Simulation summary

Within r2SCAN, PbSnO2 in P4mm is found to have a high-frequency dielectric constant ε∞ (r2SCAN) of 6.73. Within r2SCAN, RbPH2 in P2_1/m is found to have a high-frequency dielectric constant ε∞ (r2SCAN) of 2.90.